Calculated properties

orthorhombic Hf$_{2}$Ti$_{4}$CN (Immm, No. 71) was studied in DFT (r2SCAN), where its unit-cell volume (Z = 2) equals 243.2 Å³ and its volume per atom equals 15.20 Å³.

tetragonal Ti$_{5}$VCo$_{4}$ (P4/mmm, No. 123) was studied in DFT (r2SCAN), where its unit-cell volume equals 136.9 Å³, its number of atoms in the cell equals 10 and its volume per atom equals 13.69 Å³.

Within r²SCAN+D4, RbInO2 (R-3m) is found to have a unit-cell volume (hexagonal axes, 12 atoms) of 184.8 Å³.

orthorhombic CsRbCaBrI$_{3}$ (Imm2, No. 44) was studied in HISS, where its unit-cell volume (Z = 2) equals 661.3 Å³ and its volume per atom equals 47.24 Å³.

trigonal V$_{5}$W$_{4}$ (P-3m1, No. 164) was studied in HISS, where its unit-cell volume equals 126.9 Å³, its number of formula units Z equals 1 and its volume per atom equals 14.10 Å³.

C15 ZrMo2 (Fd-3m) was studied in DFT (r2SCAN), where its unit-cell volume (Z = 8) equals 439.0 Å³ and its volume per atom equals 18.29 Å³.

Within r²SCAN+rVV10, Sr5Si2I2 (Cmce) is found to have a unit-cell volume of 1305 Å³ and a number of formula units Z of 4.

Within DFT (r2SCAN), trigonal NaAgPtBr$_{6}$ (P312, No. 149) is found to have a unit-cell volume of 267.6 Å³, a number of atoms in the cell of 9 and a volume per atom of 29.74 Å³.